{"compound": "β-SrNH", "system": "substitutional phosphorus impurity at the nitrogen site (PN)", "method": "DFT-HSE06", "remark": "further charges may be stable", "transition level (4+/2+) above E_v [eV]": 0.92, "transition level (4+/2+) below E_c [eV]": 2.25, "transition level (2+/0) above E_v [eV]": 0.95, "transition level (2+/0) below E_c [eV]": 2.22, "transition level (0/2-) above E_v [eV]": 2.85, "transition level (0/2-) below E_c [eV]": 0.33}
{"compound": "La2Ti2O7", "space_group": "P21", "system": "interstitial H", "method": "DD-RSH-CAM", "donor level (+/0) above E_v [eV]": 4.38, "donor level (+/0) below E_c [eV]": 1.37, "acceptor level (0/-) above E_v [eV]": 5.29}
{"compound": "delafossite CuGaO2", "space_group": "R-3m", "system": "hydrogen at an interstitial site (H(i))", "method": "r2SCAN with HSE06 band edges", "acceptor level (0/-) above E_v [eV]": 2.33, "acceptor level (0/-) below E_c [eV]": 0.12}
{"compound": "Cd2ZnO3", "space_group": "Imm2", "system": "substitutional indium impurity at the cadmium site (InCd)", "method": "DFT-HSE06", "remark": "further charges may be stable", "donor level (+/0) above E_v [eV]": 1.25, "donor level (+/0) below E_c [eV]": 0.01}
{"compound": "ordered PbZr0.75Ti0.25O3", "space_group": "Pm", "system": "oxygen vacancy (VO), Wyckoff position 1b at (0.11, 0.5, 0.43)", "method": "DFT-HSE06", "remark": "further charges may be stable; The perfect crystal gains by a distortion that a defect or a carrier set off in another calculation, so it is probably unstable at 0 K, and these numbers are for the undistorted form", "transition level (2+/0) above E_v [eV]": 3.07, "transition level (2+/0) below E_c [eV]": 0.87}
{"compound": "chalcopyrite MgSiAs2", "space_group": "I-42d", "system": "Si vacancy", "method": "r2SCAN with HSE06 band edges", "remark": "further charges may be stable", "double donor level (2+/+) above E_v [eV]": 0.45, "double donor level (2+/+) below E_c [eV]": 1.36, "donor level (+/0) above E_v [eV]": 0.58, "donor level (+/0) below E_c [eV]": 1.23}
{"compound": "wurtzite GaSb", "system": "substitutional zinc impurity at the gallium site (ZnGa)", "method": "DFT-HSE06", "acceptor level (0/-) above E_v [eV]": 0.02, "acceptor level (0/-) below E_c [eV]": 0.72, "measured": "GaSb (F-43m): defect level above the valence band = 0.024 eV (for Zn, acceptor); GaSb (zincblende, F-43m): defect level above the valence band = 0.037 eV (for Zn, acceptor, approximate)"}
{"compound": "cristobalite-type BAsO4", "system": "arsenic on the boron site (AsB)", "method": "DFT-HSE06", "remark": "further charges may be stable", "transition level (2+/0) above E_v [eV]": 3.03, "transition level (2+/0) below E_c [eV]": 3.83}
{"compound": "monoclinic HfO2", "space_group": "P21/c", "system": "Sc on Hf's site next to interstitial Cu", "method": "DFT-r2SCAN", "double donor level (2+/+) above E_v [eV]": 0.59, "donor level (+/0) above E_v [eV]": 2.07, "transition level (0/2-) above E_v [eV]": 4.19}
{"compound": "cubic Sc2O3", "space_group": "Ia-3", "system": "O vacancy", "method": "PBE0", "remark": "at or just beyond a band edge in HSE06", "double acceptor level (-/2-) above E_v [eV]": 6.13, "double acceptor level (-/2-) below E_c [eV]": 0.33}
{"compound": "BaRh2Si9", "space_group": "C2/c", "system": "As on Si's site, site 4e at 0 0.75 0.25", "method": "DD-RSH-CAM", "remark": "further charges may be stable", "donor level (+/0) above E_v [eV]": 0.17, "donor level (+/0) below E_c [eV]": 0.00}
{"compound": "NaZnPO4", "space_group": "P21/c", "system": "interstitial Na", "method": "r2SCAN with HSE06 band edges", "remark": "further charges may be stable", "donor level (+/0) above E_v [eV]": 5.09, "donor level (+/0) below E_c [eV]": 0.78}